First-principles data

At the r2SCAN level, B90Hf44W (Cmmm) shows a cell volume V (270 atoms) of 2660 Å³.